First-principles data

Crystal	Symmetry	Functional	Result
InBPSb	R3m	PET-OMat-S (machine-learned potential)	volume of the conventional unit cell (hexagonal axes) 267.5 Å³; number of formula units Z 3
NiCoSi	Pnma	DFT (PBEsol)	unit cell volume (Z = 4) 125.3 Å³
Pb$_{4}$As$_{2}$O	I4/mmm	DFT-LDA	volume of the unit cell (14 atoms) 352.1 Å³; volume per atom 25.15 Å³
AlZn$_{7}$Ca$_{2}$	P$\bar{4}$m2	DFT (PBEsol)	unit cell volume (10 atoms) 182.1 Å³; volume per atom 18.21 Å³
ZrMnPbO$_{5}$	Pbam	r2SCAN+U+rVV10	volume of the conventional unit cell 420.5 Å³; number of atoms in the cell 32
B2 MgAu	Pm-3m	DFT (PBE)	unit cell volume (Z = 1) 36.15 Å³
PtIrYSi	Cmcm	DFT (r2SCAN)	unit cell volume (16 atoms) 289.4 Å³
Cu$_{2}$Ag$_{3}$KS$_{3}$	P6$_{3}$/mcm	r2SCAN+rVV10	unit-cell volume (18 atoms) 351.2 Å³; volume per atom 19.51 Å³
InGe	F$\bar{4}$3m	AM05	conventional cell volume 231.6 Å³; number of atoms in the cell 8; volume per atom 28.95 Å³
cubic perovskite NbRbO$_{3}$	-	SevenNet-l3i5 (machine-learned potential)	volume of the unit cell (5 atoms) 68.80 Å³
Cu2ZnSiSe3S	Pc	hybrid DFT (HSE06)	unit cell volume 331.8 Å³; number of atoms in the cell 16
GaAl$_{2}$Rh$_{3}$Th$_{3}$	Amm2	PET-MAD-S 1.6 (machine-learned potential)	unit cell volume 369.5 Å³; number of formula units Z 2; volume per atom 20.53 Å³
BaNa$_{2}$H$_{3}$Cl	I4mm	rev-vdW-DF2	cell volume (14 atoms) 279.0 Å³
Ba2CuAu6Sn	C2/m	DFT (r2SCAN)	volume of the conventional unit cell 512.4 Å³; number of formula units Z 2; volume per atom 25.62 Å³
CoNiCu2	R3m	EAM (force field)	volume of the unit cell (hexagonal axes, 12 atoms) 137.1 Å³; volume per atom 11.42 Å³
ScSi2NbO8	I-4m2	MACE-MPA-0+D3(BJ) (machine-learned potential)	conventional cell volume 255.8 Å³; number of atoms in the cell 24